Simulation summary

orthorhombic lithium cobalt nitride LiCoN [No. 31] by PBEsol -> unit cell volume 55.52 Å³, number of atoms in the cell 6
HfZrB4 [Immm] by r²SCAN+D3(BJ)-ATM+SOC -> unit cell volume 120.0 Å³, number of atoms in the cell 12
cubic rubidium niobium fluoride RbNbF3 [No. 221] by CHGNet 0.3.0 (machine-learned potential) -> unit cell volume 87.50 Å³, number of atoms in the cell 5, volume per atom 17.50 Å³
hexagonal intermetallic EuGaPb [No. 194] by PBEsol -> unit cell volume (12 atoms) 317.0 Å³